Fe1 Ru1 Sc1 Ta1 [P4mm]; r2SCAN with spin–orbit coupling; orbital moments (spins along a, Ru): -0.002 μB
ordered Ga0.2Al0.8P0.2Sb0.8 [R3m], +1% biaxial strain in the (0001) plane; MACE-MPA-0 (machine-learned potential); lowest optical phonon at the zone centre (negative if imaginary): 36.78 cm⁻¹
KOsAlH6 [P312]; G0W0+BSE; refractive index at 589 nm with excitons: 2.098
CdTi2O5 [Cmcm]; HSEsol; volume: 14 Å³/atom